formula; space group; method; remark; result; lab value
NaCl-type tin telluride; -; the RPA on formation and cohesion (on r2SCAN's orbitals); from white Sn; formation energy by the RPA -0.30 eV per atom; formation enthalpy = -61.2 kJ/mol, or -0.317 eV/atom (NaCl structure (B1), 298 K)
Na6OTe2; Fm-3m; the RPA on formation and cohesion (on r2SCAN's orbitals); -; "formation energy by the RPA -1.18 eV per atom; cohesive energy by the RPA 2.62 eV per atom"; -
ZnAl2S4; Fd-3m; the RPA on formation and cohesion (on r2SCAN's orbitals); -; "formation energy by the RPA -1.30 eV per atom; cohesive energy by the RPA 3.95 eV per atom"; -